Computed values

WTeSe (space group P-3m1) / HSE06 hybrid DFT / computed lowest direct bandgap: 0.85 eV / bandgap calculated with spin–orbit coupling (SOC): 0.58 eV / computed min. direct gap (incl. SOC): 0.58 eV
rhombohedral LaHI2 (space group R3m, no. 160) / HSE06 hybrid DFT / computed lowest direct bandgap: 4.01 eV / bandgap calculated with spin–orbit coupling (SOC): 3.85 eV / computed min. direct gap (incl. SOC): 3.85 eV